Computed values

tetragonal FrLiMnSe2 (I-4m2, no. 119)
functional: r²SCAN
Neel temperature: 151 K
mean field temperature: 360 K
Curie Weiss temperature: -346 K
magnon bandwidth: 40 meV
fastest magnon speed: 18 km/s

rhombohedral LiCa3FeO6 (R-3c, no. 167)
functional: r2SCAN+U
Neel temperature: 25 K
mean field temperature: 32 K
Curie Weiss temperature: -20 K
magnon bandwidth: 6.7 meV
fastest magnon speed: 2.9 km/s
slowest magnon speed: 2.1 km/s